First-principles data

Formula, Space group, Method, Result
tetragonal As2 Ga4 N1 P1, P-4m2, BEEF-vdW, cell volume 159.0 Å³; number of formula units Z 1
LaBi2, Pnnm, r2SCAN+rVV10, unit cell volume (12 atoms) 383.8 Å³
Rb2SeCl4IBr, I4mm, r²SCAN, unit cell volume (Z = 2) 575.8 Å³
A7 Sb, -, GGA-PBEsol, conventional cell volume (hexagonal axes) 179.2 Å³; number of atoms in the cell 6
Mg5PdAl, P4/mmm, r²SCAN, cell volume 142.5 Å³; number of formula units Z 1
RbLuMg2Se4, R-3m, r2SCAN+rVV10, "unit-cell volume (hexagonal axes, Z = 3) 663.8 Å³"
triclinic Nb1 O6 Sb1 Ti1, P-1, r²SCAN, volume of the unit cell 222.1 Å³; number of formula units Z 2
IrCuAl2, P4/mmm, GGA-PBE, unit cell volume 54.16 Å³; number of formula units Z 1
monoclinic As1 Ca5 P7, Cm, r²SCAN, unit cell volume (26 atoms) 592.6 Å³; volume per atom 22.79 Å³
triclinic S1 Se2 Te1 Zn4, P1, Stillinger-Weber (force field), cell volume 377.0 Å³; number of formula units Z 2
tetragonal S1 Se2 Sn4 Te1, P4/mmm, GGA-PBEsol, cell volume 215.4 Å³; number of formula units Z 1
rhombohedral As2 Y1 Zr1, R-3m, r²SCAN, "unit cell volume (hexagonal axes, 12 atoms) 266.8 Å³"
trigonal Bi1 O6 Ru1 Ti1, P312, r²SCAN, cell volume V 113.9 Å³; number of atoms in the cell 9
trigonal Ca6 Cl6 O2 S1, P-31m, rVV10, unit cell volume 340.4 Å³; number of atoms in the cell 15; volume per atom 22.69 Å³
orthorhombic Ir2 S2 Sc7, Imm2, r2SCAN+rVV10, unit-cell volume (Z = 2) 421.3 Å³
rhombohedral Li1 O2 Sm1, R-3m, MACE-MPA-0 (machine-learned potential), "unit-cell volume (hexagonal axes, 12 atoms) 199.1 Å³; volume per atom 16.59 Å³"